Calculated properties

Ba2YMoO6 [I4/mmm]
functional: r2SCAN+U
net magnetic moment: 0.00 μB per formula unit

AlCoRh [#47]
functional: PBEsol
remark: another spin order may be lower
magnetic moment per formula unit: 2.02 μB

N5Sc2TaZr [#63]
functional: r2SCAN
total spin moment: 0.00 μB per formula unit

CsFeO5Rb5Zn [#8]
functional: r2SCAN+U
magnetic moment per formula unit: 0.00 μB

InSb3O6(PO4)2 [C2/m]
functional: r2SCAN+rVV10
total magnetic moment: 0.00 μB per formula unit

CoIn2Te4 [#164]
functional: r2SCAN+rVV10
remark: the magnetic order is undecided
total magnetic moment: 1.00 μB per formula unit

O4Ti3 [#12]
functional: r2SCAN+U
net moment: 0.00 μB/formula unit

Rb2MoCl4 [P4/mmm]
functional: r2SCAN+U+rVV10
magnetic moment: 0.00 μB per formula unit